First-principles data

- FeO(OH)·2H2O (P2_1): r2SCAN+rVV10 cell volume V (20 atoms) 186.6 Å³
- KBiO2 (R-3m): GGA-PBE conventional cell volume (hexagonal axes, Z = 3) 215.0 Å³, volume per atom 17.91 Å³
- CaAgTe2 (P4/mmm): r2SCAN-L unit cell volume 116.1 Å³, number of atoms in the cell 4
- Ti2Zn (P-62m): HSEsol (remark: doubtful: the cell's symmetry or starting geometry may have kept it from a lower structure) conventional cell volume (6 atoms) 94.79 Å³
- CsIO3 (R3m): r²SCAN volume of the conventional unit cell (hexagonal axes) 309.2 Å³, number of atoms in the cell 15, volume per atom 20.61 Å³
- Zr2Si (P4/nmm): GGA-PBEsol conventional cell volume 113.9 Å³, number of atoms in the cell 6
- Sc6As2Te3S (C2/m): r²SCAN unit cell volume 537.4 Å³, number of formula units Z 2
- CoRh2S4 (Fd-3m): r²SCAN cell volume V 885.9 Å³, number of atoms in the cell 56